DFT results

Compound & Symmetry & Theory & Result \\
\hline
brookite titanium dioxide & Pbca, no. 61 & rigid-ion Morse (force field) & cell volume 259.5 Å³; number of formula units Z 8 \\
MgHfBi2 & R-3m & DFT-PBE & volume of the unit cell (hexagonal axes) 336.5 Å³; number of atoms in the cell 12 \\
Ca2 Co1 O6 Sb1 & P2_1/m, no. 11 & r2SCAN+U & cell volume 232.0 Å³; number of formula units Z 2; volume per atom 11.60 Å³ \\
iron nickel silicide (FeNi3Si2) & P-6m2, no. 187 & DFT-PBEsol & unit-cell volume 63.92 Å³; number of atoms in the cell 6 \\
PtNi3Si4 & Pm & DFT-PBEsol & unit-cell volume (Z = 1) 100.9 Å³ \\
titanium molybdenum nitride (TiMoN2) & P6_3/mmc, no. 194 & PET-OMat-S (machine-learned potential) & cell volume 78.81 Å³; number of atoms in the cell 8 \\
potassium copper oxide (KCuO) & F-43m, no. 216 & MACE-MPA-0 (machine-learned potential) & unit cell volume 207.8 Å³; number of formula units Z 4 \\
silicon-I & - & MACE-MPA-0 (machine-learned potential) & cell volume V (8 atoms) 163.4 Å³; volume per atom 20.43 Å³ \\